Calculated properties

With hybrid DFT (HSE06), we obtain for the (001) surface plane of monoclinic TlKO (C2/m) (terminated by Tl over O, from the bulk band edges) a conduction band minimum below the vacuum level of 2.50 eV.

With DFT (r2SCAN), we obtain for Mg2ScTaN4 (P2/m) (remark: has imaginary modes) an electronic part of the relative permittivity (ε$_{el}$) of 7.92, a refractive index n of 2.82, a linear birefringence of 0.505, an electronic zero-frequency reflectivity R(0) of 0.226, an electronic dipole polarizability of 14.2 Å³ per formula unit and a maximum polar-mode LO frequency ω$_{LO}$ of 709 cm^-1.

Calculations on orthorhombic calcium thiosilicate (Pnma) with DFT (r2SCAN) yield a mean Bader basin volume V$_{Bader}$ of Ca of 13.8 Å^3, a mean Bader basin volume V$_{Bader}$ of Si of 5.8 Å^3 and a mean Bader basin volume V$_{Bader}$ of S of 34.7 Å^3.

With r²SCAN and r²SCAN+rVV10, we obtain for monoclinic SnMgAsP (Cc) a maximum polar-mode LO frequency ω$_{LO}$ of 375 cm^-1.

Calculations on Mg30ZnNiO32 (P4/mmm) with r²SCAN+U yield an onset of opposite-spin states below the top of the valence band of 0.29 eV and a fully spin-polarised energy range at the bottom of the conduction band of 0.64 eV.

With DFT (r2SCAN), we obtain for tetragonal CuPt$_2$Ni (P4/mmm) a total magnetic moment per atom of 0.34 μB per atom.

With HSE06 + spin-orbit coupling, we obtain for electrons in the conduction band of monoclinic GaSrF$_5$ (C2/c) a max. power factor/τ (T = 300 K) of 3.1 ×10¹⁰ W/(m K² s), a max. power factor/τ (T = 600 K) of 8.7 ×10¹⁰ W/(m K² s) and a max. power factor/τ (T = 900 K) of 16 ×10¹⁰ W/(m K² s).

Calculations on γ-palladium dichloride with r²SCAN+rVV10 and r²SCAN yield an effective longitudinal optical phonon frequency of 36 meV.